Computed values

PET-OMat-S (machine-learned potential) gives BaRuIrAs2 (I-4m2) a conventional cell volume of 220.1 Å³ and a number of formula units Z of 2.